Crystal  Space group  Method  States at the Fermi level [per eV per atom]
Al3Gd  R-3m  r2SCAN  0.33
FeSnTi  Pnma  r2SCAN  0.40